K2TlBiF6 (P21) by the learned potential PET-MAD, at its own relaxed structure and not DFT's -> MLFF-relaxed volume 19.56 Å^3/atom, ΔE$_f$ (MLIP-only relaxation) -2.647 eV atom⁻¹, energy above hull (E$_{hull}$) from relaxation with only a machine learning interatomic potential 26 meV per atom